Computed values

When the lead copper oxide Pb2CuO3 (Immm) is calculated with r²SCAN, the cell volume (Z = 2) is 181.0 Å³.
We ran AM05 on AlCu (P6/mmm) and found that its cell volume (6 atoms) is 88.85 Å³.
We ran MACE-MPA-0 (machine-learned potential) on Al4Sb3N (P-43m) and found that its cell volume (8 atoms) is 187.3 Å³ and its volume per atom is 23.41 Å³.
We ran GGA-PBEsol on the Sn-Ga-Bi compound Sn6GaBi (P4/mmm) and found that its cell volume (8 atoms) is 208.3 Å³.
We ran r²SCAN on Cs3PO3S (P2_13) and found that its cell volume is 812.5 Å³ and its number of formula units Z is 4.
We ran rev-vdW-DF2 on Pd2CuSn (P-6m2) and found that its cell volume is 72.52 Å³, its number of atoms in the cell is 4 and its volume per atom is 18.13 Å³.
We ran DFT-LDA on hcp Sc (P63/mmc) and found that its cell volume is 45.15 Å³ and its number of atoms in the cell is 2.
We ran r²SCAN on the Y-Pt-Ga compound YPt2Ga3 (P6/mmm) and found that its cell volume (18 atoms) is 319.1 Å³.
We ran PET-OMAD-S (machine-learned potential) on ordered Sn0.125Si0.875 (P-43m) and found that its cell volume is 172.5 Å³ and its number of atoms in the cell is 8.
We ran PET-MAD-S 1.6 (machine-learned potential) on the Ba-Li-Zn compound Ba5LiZn4 (P4/mmm) and found that its cell volume (Z = 1) is 351.5 Å³ and its volume per atom is 35.15 Å³.
When the Fe-Mn-Pt-Ni compound FeMnPt4Ni4 (P4mm) is calculated with HSE12s (remark: not the ground state; doubtful: the cell isn't fully relaxed), the cell volume (10 atoms) is 138.9 Å³.
We ran r²SCAN on the iron rhodium fluoride FeRhF6 (Fm-3m) and found that its cell volume is 469.4 Å³ and its number of atoms in the cell is 32.
When the manganese aluminum oxide MnAlO3 (Pnma) is calculated with r²SCAN, the cell volume (Z = 4) is 194.2 Å³ and the volume per atom is 9.710 Å³.
We ran HSE on Zn2Cd4Te5Se (Cm) and found that its cell volume is 769.0 Å³ and its number of formula units Z is 2.
When the calcium copper germanide Ca2Cu3Ge5 (Ibam) is calculated with r²SCAN, the cell volume (Z = 4) is 715.6 Å³ and the volume per atom is 17.89 Å³.
We ran GGA-PBEsol on the Li-Ag-Al compound LiAg2Al2 (P4/nmm) and found that its cell volume (10 atoms) is 184.9 Å³.